Formula; Space group; Theory; Bulk modulus [GPa]
MgCd2ZnSe4; I-4; r2SCAN+rVV10; 56